{"formula": "PbIF", "sg": "P4/nmm", "case": "electrons", "xc": "r²SCAN + SOC", "peak τ-scaled power factor σS²/τ at 300 K under the constraint abs(S) ≥ 100 μV K⁻¹ [×10¹⁰ W/(m K² s)]": 2.9, "peak τ-scaled power factor σS²/τ at 600 K under the constraint abs(S) ≥ 100 μV K⁻¹ [×10¹⁰ W/(m K² s)]": 8.5}
{"formula": "C12H12CdN12", "sg": "P-1", "case": "electrons", "xc": "r²SCAN + SOC", "peak thermoelectric power factor per relaxation time at 300 K [×10¹⁰ W/(m K² s)]": 6.6, "peak thermoelectric power factor per relaxation time at 600 K [×10¹⁰ W/(m K² s)]": 9.2, "peak thermoelectric power factor per relaxation time at 900 K [×10¹⁰ W/(m K² s)]": 9.7}
{"formula": "stannite-type Cu2HgGeS4", "case": "electrons in the conduction band", "xc": "r²SCAN + SOC", "remark": "The undoped crystal's own electrons and holes change the coefficient by 10 μV/K or more up to 10¹⁸ per cm³ at 600 K and up to 10¹⁹ at 900 K, and the second set's often at heavier doping and lower temperature too. Those values hang on the gap, and on giving electrons and holes the same relaxation time. r2SCAN usually makes a gap too narrow. HSE06 gives these bands a gap of 1.09 eV", "peak τ-scaled power factor σS²/τ at 300 K under the constraint abs(S) ≥ 100 μV K⁻¹ [×10¹⁰ W/(m K² s)]": 1.1, "peak τ-scaled power factor σS²/τ at 600 K under the constraint abs(S) ≥ 100 μV K⁻¹ [×10¹⁰ W/(m K² s)]": 3.2}
{"formula": "normal spinel MgGa2O4", "case": "electrons in the conduction band", "xc": "HSE06 + SOC", "peak thermoelectric power factor per relaxation time at 300 K [×10¹⁰ W/(m K² s)]": 2.3, "peak thermoelectric power factor per relaxation time at 600 K [×10¹⁰ W/(m K² s)]": 6.5, "peak thermoelectric power factor per relaxation time at 900 K [×10¹⁰ W/(m K² s)]": 12}
{"formula": "NH4Al(CO3)(OH)2", "sg": "Pnma, #62", "case": "holes in the valence band", "xc": "HSE06 + SOC", "peak thermoelectric power factor per relaxation time at 300 K [×10¹⁰ W/(m K² s)]": 7.7, "peak thermoelectric power factor per relaxation time at 600 K [×10¹⁰ W/(m K² s)]": 10, "peak thermoelectric power factor per relaxation time at 900 K [×10¹⁰ W/(m K² s)]": 9.8}
{"formula": "zirconium titanium nitride (ZrTi2N4)", "sg": "Cmcm, #63", "case": "holes in the valence band", "xc": "HSE06 + SOC", "peak thermoelectric power factor per relaxation time at 300 K [×10¹⁰ W/(m K² s)]": 2.9, "peak thermoelectric power factor per relaxation time at 600 K [×10¹⁰ W/(m K² s)]": 11, "peak thermoelectric power factor per relaxation time at 900 K [×10¹⁰ W/(m K² s)]": 22}
{"formula": "As1 H1 O5 Zn2", "sg": "P-1, #2", "case": "holes in the valence band", "xc": "HSE06 + SOC", "peak thermoelectric power factor per relaxation time at 300 K [×10¹⁰ W/(m K² s)]": 16, "peak thermoelectric power factor per relaxation time at 600 K [×10¹⁰ W/(m K² s)]": 23, "peak thermoelectric power factor per relaxation time at 900 K [×10¹⁰ W/(m K² s)]": 26}
{"formula": "As1 F1 Sr1 Zn1", "sg": "P4/nmm, #129", "case": "electrons in the conduction band", "xc": "r²SCAN + SOC", "remark": "The undoped crystal's own electrons and holes change the coefficient by 10 μV/K or more up to 10¹⁸ per cm³ at 900 K, and the second set's often at heavier doping and lower temperature too. Those values hang on the gap, and on giving electrons and holes the same relaxation time. r2SCAN usually makes a gap too narrow. HSE06 gives these bands a gap of 1.42 eV", "peak thermoelectric power factor per relaxation time at 300 K [×10¹⁰ W/(m K² s)]": 4.5, "peak thermoelectric power factor per relaxation time at 600 K [×10¹⁰ W/(m K² s)]": 11, "peak thermoelectric power factor per relaxation time at 900 K [×10¹⁰ W/(m K² s)]": 17}
{"formula": "LuAuGe", "sg": "P63mc", "case": "holes", "xc": "r²SCAN + SOC", "remark": "The undoped crystal's own electrons and holes change the coefficient by 10 μV/K or more up to 10²⁰ per cm³ at 300 K, up to 10²⁰ at 600 K and up to 10²⁰ at 900 K, and the second set's often at heavier doping and lower temperature too. Those values, of which some even have their sign reversed, hang on the overlap, and on giving electrons and holes the same relaxation time. r2SCAN can close a real gap", "peak thermoelectric power factor per relaxation time at 300 K [×10¹⁰ W/(m K² s)]": 1.8, "peak thermoelectric power factor per relaxation time at 600 K [×10¹⁰ W/(m K² s)]": 7.2, "peak thermoelectric power factor per relaxation time at 900 K [×10¹⁰ W/(m K² s)]": 15}
{"formula": "brannerite-type ZnV2O6", "case": "holes in the valence band", "xc": "r²SCAN + SOC", "peak thermoelectric power factor per relaxation time at 300 K [×10¹⁰ W/(m K² s)]": 12, "peak thermoelectric power factor per relaxation time at 600 K [×10¹⁰ W/(m K² s)]": 29, "peak thermoelectric power factor per relaxation time at 900 K [×10¹⁰ W/(m K² s)]": 39}
{"formula": "scheelite-type AgTcO4", "case": "holes in the valence band", "xc": "r²SCAN + SOC", "peak thermoelectric power factor per relaxation time at 300 K [×10¹⁰ W/(m K² s)]": 24, "peak thermoelectric power factor per relaxation time at 600 K [×10¹⁰ W/(m K² s)]": 24, "peak thermoelectric power factor per relaxation time at 900 K [×10¹⁰ W/(m K² s)]": 23}
{"formula": "zinc molybdenum oxide (ZnMo2O7)", "sg": "P2_1, #4", "case": "holes in the valence band", "xc": "r²SCAN + SOC", "peak thermoelectric power factor per relaxation time at 300 K [×10¹⁰ W/(m K² s)]": 11, "peak thermoelectric power factor per relaxation time at 600 K [×10¹⁰ W/(m K² s)]": 17, "peak thermoelectric power factor per relaxation time at 900 K [×10¹⁰ W/(m K² s)]": 17}